formula	symmetry	functional	cell volume (24 atoms) [Å³]
tetragonal CdAs₂	P4₁2₁2	r2SCAN meta-GGA	658.8